DFT results

Within HSE03, MnFe$_{7}$ (space group Fm$\bar{3}$m) is found to have a lowest zone-center optical phonon frequency (negative if imaginary) of 109.9 1/cm. Ni$_{2}$ZnSi$_{2}$ (space group P$\bar{3}$m1) was studied in DFT-r2SCAN, where its density of states at the Fermi energy equals 0.22 per eV per atom. the interface of Ge with Al$_{0.1875}$Ga$_{0.8125}$As$_{0.5625}$P$_{0.4375}$ grown on GaAs(110) was studied in HSE06 + SOC (remark: this method failed a lab check: barrier for electrons), where its barrier height for electrons going from Ge to Al$_{0.1875}$Ga$_{0.8125}$As$_{0.5625}$P$_{0.4375}$ equals 0.244 eV. The (10-10) surface of Hf3GaC2 (space group P63/mmc) was studied in DFT-r2SCAN, where its surface energy γ equals 2.08 J m-2.